Calculated properties

Task: estimate the DFT-r2SCAN result for the Hf-Si pair (Hf_La–Si_La) in hexagonal La2O3 (remark: the host may rearrange around Hf_La–Si_La(+4)).
Answer: (+4/+2) charge transition level above the VBM -0.17 eV

Q: What does r²SCAN+rVV10 give for the (110) ordered PbZr0.2Ti0.8O3 surface (space group P4)?
A: The surface energy γ is 1.1 J/m^2.

Q: What does r²SCAN+rVV10 with HSE06 band edges give for an As dopant on a Se site in Al2Se3 (space group Cc) (Wyckoff position 4a (0.16, 0.08, 0.38))?
A: The no-phonon line energy for electron trapping by the defect in charge state 0 is 2.00 eV, the E_rel (e⁻ capture at q = 0) is 0.61 eV, the ⟨ħω⟩ (e⁻ capture, initial q = 0) is 30 meV, the lower limit on the Huang–Rhys factor for electron capture by a center of charge 0 is 20.4, the classical electron capture barrier for charge state 0 is 0.79 eV and the luminescence peak if a centre of charge 0 captures an electron radiatively is 1.39 eV.

Q: What does DFT-r2SCAN give for SrPt2Al4 (space group Pnma)?
A: The platinum 5d occupation number per atom is 9.1, the platinum 5d band centre (filled states only, Fermi level at zero) is -3.96 eV, the aluminum 3p occupation number per atom is 2.2 and the aluminum 3p band centre (filled states only, Fermi level at zero) is -3.24 eV.

Task: estimate the r²SCAN+rVV10 result for MoTe2 (space group C2/m).
Answer: σ_abs/V for a small spherical nanoparticle in water at λ = 400–700 nm 6.7 μm²/μm³ and σ_abs/V for a small spherical nanoparticle in water at λ = 700–1350 nm 3.1 μm²/μm³

Q: What does DFT-r2SCAN give for Hf6FeGe2 (space group P-62m)?
A: The average spin moment ms per Fe site including the moments it induces is 2.61 Bohr magnetons.

Task: estimate the r²SCAN shifted to the HSE06 gap result for RbVO2(SO4)·3H2O (space group P2_1).
Answer: n∞ 1.66, electronic contribution to the dielectric constant 2.77, index of refraction at 589 nm 1.69, optical anisotropy Δn in the long-wavelength limit 0.114, birefringence value (Δn) at λ = 589 nm 0.122 and Abbe number Vd 35

Q: What does r²SCAN + SOC give for ordered CdSe0.25S0.75 (space group R3m)?
A: The undoped conductivity σ divided by scattering time τ at 600 K is 7.3e-05 ×10¹⁸ per Ω m s and the undoped conductivity σ divided by scattering time τ at 900 K is 0.0047 ×10¹⁸ per Ω m s.